When ZnAl2GeN4 (space group I-42m) is calculated with a thermal average over PBEsol's bands (fitted to HSE06's), the electrons' conductivity mass on HSE06's bands is 0.296 mₑ.